Simulation summary

1. Mg4Ag2Al (R-3m, no. 166): DFT (r2SCAN) Ag 4d orbital occupancy per atom 9.9, Ag 4d-band center vs. E_F (occupied states) -5.69 eV, Al 3p orbital occupancy per atom 3.5, Al 3p-band center vs. E_F (occupied states) -2.92 eV
2. SrCaY2S4 (P2/m): DFT (r2SCAN) Sr 4d contribution to N(E_F) in states per eV per Sr atom 0.33, Ca 3d contribution to N(E_F) in states per eV per Ca atom 0.27, Y 4d contribution to N(E_F) in states per eV per Y atom 0.86, S 3p contribution to N(E_F) in states per eV per S atom 0.058
3. silica (Cc, no. 9), free carriers (electrons): r2SCAN + SOC peak thermoelectric power factor per relaxation time at room temperature 3.1 ×10¹⁰ W/(m K² s), peak thermoelectric power factor per relaxation time at 600 K 8.8 ×10¹⁰ W/(m K² s), peak thermoelectric power factor per relaxation time at 900 K 16 ×10¹⁰ W/(m K² s)
4. Nb2FeNiSn2 (I-42d, no. 122): DFT (r2SCAN) main component V_zz of the EFG tensor at Nb -2.76 ×10²¹ V/m², electric field gradient asymmetry η at the niobium nucleus 0.78, absolute value of the nuclear quadrupole coupling constant of niobium 21.4 MHz, highest nuclear quadrupole resonance frequency of niobium 3.38 MHz, main component V_zz of the EFG tensor at Fe 0.87 ×10²¹ V/m², electric field gradient asymmetry η at the iron nucleus 0.00
5. (H3O)4(SO4)2·9H2O (Cm, no. 8): r2SCAN+rVV10 shifted to the HSE06 gap direct-transition absorption onset at α = 1 × 10⁴ cm⁻¹ 8.21 eV, calculated onset–gap separation (E_onset − E_gap) 0.98 eV, direct-transition absorption onset at α = 10 × 10⁴ cm⁻¹ 9.23 eV, direct optical absorption coefficient α at λ = 589 nm 0.00 per μm, ideal PCE at 0.5 μm absorber thickness (direct transitions only) 0.0 %
6. Ba2SnGeTe5 (Cmc21): r2SCAN+rVV10 minimum Ge–Te interatomic distance 2.60 angstrom, minimum Sn–Te interatomic distance 2.92 angstrom, minimum Ba–Te interatomic distance 3.43 angstrom
7. KScO2 (R-3m, no. 166), Fe_Sc center: r2SCAN with HSE06 band edges (-1/-2) defect level above the top of the valence band 5.27 eV
8. KPuO2 (R-3m, no. 166): r2SCAN+U average Bader volume per K atom 19.3 Å³, average Bader volume per Pu atom 18.9 Å³, average Bader volume per O atom 15.8 Å³
9. Al-terminated AlB2(0001)/TiN(001) interface: r2SCAN+rVV10 metal–substrate distance 2.05 angstrom
10. InAl2 (P-3m1, no. 164), ε_biax = -3% in the (0001) plane: DFT (r2SCAN) cell volume per atom 18.9 Å3/atom
11. 3R-Pr5Ni19: DFT (r2SCAN) B_0 140 GPa
12. Lu9ZnGa2 (Cmmm, no. 65): PBEsol+U density of electronic states g(E) within roughly 0.4 eV on either side of the Fermi level 0.999 states/eV per atom
13. keutschite (AgCu2AsS4): DFT (r2SCAN) directionally averaged hole effective mass (harmonic mean) 0.215 mₑ
14. Gd6Al2SiS14 (P3, no. 143): DFT (r2SCAN) centroid of the occupied S 3p PDOS (E_VBM = 0) -2.14 eV
15. 1L-MoSi2N4 supported on HfSiS: r2SCAN+rVV10 W_ad (unrelaxed) 0.317 J m-2, interlayer spacing at the contact 3.277 angstrom, contact work function 4.746 eV, VL shift on addition of the two-dimensional layer -0.081 eV
16. Cs3PaNp2Te6 (C2/m, no. 12): r2SCAN+rVV10 calculated electronic band gap E_g with SOC included 0.00 eV
17. lithium aluminum oxide (P63/mmc, no. 194): HSE06+BSE binding energy E_bind of the lowest momentum-direct exciton 0.602 eV, E_opt (first bright exciton) 5.097 eV, refractive index n at 589 nm with electron-hole interaction 1.785 [experiment: LiAlO2 (phase not stated): refractive index = 1.606 (at 589 nm, along c)]
18. Sr2PdAu3Ge4 (P-4m2, no. 115): DFT (r2SCAN) g(E_F) 0.45 per eV per atom
19. CsRb2H3 (P-3m1): r2SCAN+rVV10 cell volume per atom 27.8 Å3/atom
20. La2GaAlO6 (C2/m), at 300 K: DFT (r2SCAN) frequency at 50% cumulative lattice thermal conductivity 83 1/cm, frequency at 90% cumulative lattice thermal conductivity 422 1/cm
21. barium zirconate (I4/mcm, no. 140), (1 1 0) facet: DFT (r2SCAN) γ_surf 1.17 J m-2
22. Ca3SbBO3 (P63/mmc): DFT (r2SCAN) energy above hull (E_hull) 0.0 meV per atom, cohesive energy per atom 5.54 eV per atom, D_calc 3.43 g cm⁻³, SOC-corrected formation energy -2.601 eV per atom
23. VSiSb (P4/nmm, no. 129), (1 0 0) facet, thickness t = 8.8 Å: DFT (LDA) magnetic moment 0.13 μB per atom
24. a-As0.45S0.34Se0.21: r2SCAN+rVV10 (remark: a learned potential made the glass) mean Born charge of As 1.60 e, mean Born charge of S -1.42 e, mean Born charge of Se -1.12 e
25. beta-silver metavanadate (Cm, no. 8), v_Ag center, Wyckoff position 2a at (0.3, 0, 0.91), chemical potentials set by the host's decomposition phases: r2SCAN with HSE06 band edges (remark: further charges may be stable) formation energy (charge +1, Fermi level at VBM) 1.98 eV, formation energy (charge 0, Fermi level at VBM) 1.52 eV, formation energy (charge -1, Fermi level at VBM) 2.07 eV
26. Na2HgIn2Br6 (C2/m, no. 12): r2SCAN+rVV10 formation energy from the elements -1.08 eV per atom
27. LaY2Pd4Ga2 (C2/m, no. 12): DFT (r2SCAN) (remark: metallic, and in good metals electrons carry most of the heat) ratio of bulk to shear moduli (K/G) 3.65, longitudinal speed of sound 4.11 km/s, transverse acoustic velocity 1.84 km/s, Debye-averaged speed of sound 2.07 km/s, characteristic Debye temperature Θ 224 K, κ_L,min 0.57 W m⁻¹ K⁻¹
28. CSi5 (Cmc21): DFT-PBEsol lowest zone-center optical phonon frequency (negative if imaginary) -62.32 1/cm
29. lacunar spinel GaMo4S8 (F-43m, no. 216): B3LYP magnetic moment 0.08 μB per atom
30. Hg4B6O13 (I-43m, no. 217): DFT (r2SCAN) D_calc 7.26 g cm⁻³, cohesive energy per atom 5.07 eV per atom
31. K3AgCo2F9 (C2/m, no. 12): r2SCAN+U electron mass parallel to the b-axis 0.83 mₑ, electron effective mass at 2° from the normal to the ab plane 0.93 mₑ, effective mass of electrons at an angle of 2° to the crystallographic a axis 6.5 mₑ
32. InV3O9 (C2/c), electrons: HSE06 + SOC peak thermoelectric power factor per relaxation time at room temperature 7.4 ×10¹⁰ W/(m K² s), peak thermoelectric power factor per relaxation time at 600 K 9.0 ×10¹⁰ W/(m K² s), peak thermoelectric power factor per relaxation time at 900 K 9.3 ×10¹⁰ W/(m K² s)